Computed values

* monoclinic MnFeV4O12 in C2: HSE06 sizes of the largest moments within atomic spheres (Mn) 4.13 μB, sizes of the largest moments within atomic spheres (Fe) 3.45 μB
* Tl2UI2Br4 in C2/m: HSE06 sizes of the largest moments within atomic spheres (U) 1.94 μB
* huntite-type yttrium chromium borate: HSE06 sizes of the largest moments within atomic spheres (Cr) 2.46 μB
* monoclinic KFe2PdCl8 in C2/m: HSE06 sizes of the largest moments within atomic spheres (Fe) 3.89 μB, sizes of the largest moments within atomic spheres (Pd) 0.60 μB, sizes of the largest moments within atomic spheres (Cl) 0.15 μB
* monoclinic ZnNiF4 in C2/c: HSE06 sizes of the largest moments within atomic spheres (Ni) 1.77 μB
* orthorhombic CoP (cobalt monophosphide) in Pnma: HSE06 sizes of the largest moments within atomic spheres (Co) 0.42 μB
* trigonal CsCdUBr6 in P312: HSE06 sizes of the largest moments within atomic spheres (U) 2.79 μB
* orthorhombic KSr2UO5 in Immm: HSE06 sizes of the largest moments within atomic spheres (U) 0.88 μB
* orthorhombic LiNb2O4 in Pnnm: HSE06 sizes of the largest moments within atomic spheres (Nb) 0.17 μB
* triclinic NaCuCl3 in P-1: HSE06 sizes of the largest moments within atomic spheres (Cu) 0.65 μB, sizes of the largest moments within atomic spheres (Cl) 0.15 μB
* monoclinic Li4FeHfO6 in C2: HSE06 sizes of the largest moments within atomic spheres (Fe) 3.32 μB
* rhombohedral LiCr2VO6 in R3: HSE06 sizes of the largest moments within atomic spheres (Cr) 2.44 μB, sizes of the largest moments within atomic spheres (V) 0.14 μB
* monoclinic Ag2Cu3F8 in C2/m: HSE06 sizes of the largest moments within atomic spheres (Cu) 0.83 μB
* CoNb2O6 in C2/m: HSE06 sizes of the largest moments within atomic spheres (Co) 2.61 μB
* monoclinic KTiVBr6 in C2/c: HSE06 sizes of the largest moments within atomic spheres (V) 2.58 μB, sizes of the largest moments within atomic spheres (Ti) 0.89 μB
* monoclinic Mn2NbO3(PO4) in Cm: HSE06 sizes of the largest moments within atomic spheres (Mn) 4.14 μB
* KNiScF6 in Imma: HSE06 sizes of the largest moments within atomic spheres (Ni) 1.75 μB
* kröhnkite (Na2Cu(SO4)2·2H2O): HSE06 sizes of the largest moments within atomic spheres (Cu) 0.80 μB
* monoclinic K3CuMg2Cl9 in C2/m: HSE06 sizes of the largest moments within atomic spheres (Cu) 0.71 μB
* monoclinic Mn3NbO8 in Cc: HSE06 sizes of the largest moments within atomic spheres (Mn) 3.29 μB
* Mg2V4O9 in C2/c: HSE06 sizes of the largest moments within atomic spheres (V) 1.40 μB
* Cs2CuMoS4 in Fddd: HSE06 sizes of the largest moments within atomic spheres (Mo) 0.58 μB
* cubic Ce2U2O7 in Fd-3m: HSE06 sizes of the largest moments within atomic spheres (U) 1.64 μB, sizes of the largest moments within atomic spheres (Ce) 0.95 μB
* NiFe(PO4)2 in P21/m: HSE06 sizes of the largest moments within atomic spheres (Fe) 4.03 μB, sizes of the largest moments within atomic spheres (Ni) 1.09 μB
* rhombohedral CsSeF6 in R-3m: HSE06 sizes of the largest moments within atomic spheres (Se) 0.16 μB, sizes of the largest moments within atomic spheres (F) 0.13 μB
* triclinic CaCuW2O8 in P-1: HSE06 sizes of the largest moments within atomic spheres (Cu) 0.75 μB
* TiPdAs in Pnma: HSE06 sizes of the largest moments within atomic spheres (Ti) 0.83 μB
* monoclinic C4H12Br4CuN2 in C2/c: HSE06 sizes of the largest moments within atomic spheres (Cu) 0.61 μB
* tetragonal Cs2CrCl4 (dicesium chromium tetrachloride) in I4/mmm: HSE06 sizes of the largest moments within atomic spheres (Cr) 3.49 μB
* monoclinic Ba4AcIr3O12 in C2/m: HSE06 sizes of the largest moments within atomic spheres (Ir) 0.63 μB, sizes of the largest moments within atomic spheres (O) 0.16 μB
* CrVF5 in C2/c: HSE06 sizes of the largest moments within atomic spheres (Cr) 3.12 μB, sizes of the largest moments within atomic spheres (V) 1.54 μB
* monoclinic ZnGaVO4 in C2/m: HSE06 sizes of the largest moments within atomic spheres (V) 1.55 μB